Simulation summary

r²SCAN shifted to the HSE06 gap run on LaCu3S3 [R-3] finished: calculated onset above band gap = 0.48 eV, onset of direct absorption at 10 per μm = 2.64 eV, direct absorption at 589 nm = 0.00 per μm, efficiency of an ideal solar cell 0.5 μm thick by direct absorption = 10.2 %
r²SCAN+rVV10 shifted to the HSE06 gap run on Ba2Ca2P2Se [I4/mmm] finished: calculated onset above band gap = 0.17 eV, onset of direct absorption at 10 per μm = 2.12 eV, direct absorption at 589 nm = 9.7 per μm, efficiency of an ideal solar cell 0.5 μm thick by direct absorption = 26.6 %
r²SCAN+rVV10 shifted to the HSE06 gap run on Au2InAlTe4 [I-4] finished: calculated onset above band gap = 0.10 eV, onset of direct absorption at 10 per μm = 1.81 eV, direct absorption at 589 nm = 28 per μm, efficiency of an ideal solar cell 0.5 μm thick by direct absorption = 19.0 %
r²SCAN+rVV10 shifted to the HSE06 gap run on Cs2Cu2GeBr6 [C2/m] finished: calculated onset above band gap = 0.28 eV, onset of direct absorption at 10 per μm = 2.74 eV, direct absorption at 589 nm = 0.00 per μm, efficiency of an ideal solar cell 0.5 μm thick by direct absorption = 13.6 %
r²SCAN+rVV10 shifted to the HSE06 gap run on IrSe2F [R3m] finished: calculated onset above band gap = 0.21 eV, onset of direct absorption at 10 per μm = 2.59 eV, direct absorption at 589 nm = 0.00 per μm, efficiency of an ideal solar cell 0.5 μm thick by direct absorption = 11.9 %
r²SCAN+U shifted to the HSE06 gap run on KLuFeO3 [Cmcm] finished: calculated onset above band gap = 0.62 eV, onset of direct absorption at 10 per μm = 4.57 eV, direct absorption at 589 nm = 0.00 per μm, efficiency of an ideal solar cell 0.5 μm thick by direct absorption = 4.8 %
r²SCAN shifted to the HSE06 gap run on GdBiO4 [C2/c] finished: calculated onset above band gap = 0.16 eV, onset of direct absorption at 10 per μm = 3.07 eV, direct absorption at 589 nm = 0.00 per μm, efficiency of an ideal solar cell 0.5 μm thick by direct absorption = 14.0 %
r²SCAN+rVV10 shifted to the HSE06 gap run on Rb2Y2PaS6 [C2/m] finished: calculated onset above band gap = 0.03 eV, onset of direct absorption at 10 per μm = 2.20 eV, direct absorption at 589 nm = 3.9 per μm, efficiency of an ideal solar cell 0.5 μm thick by direct absorption = 18.3 %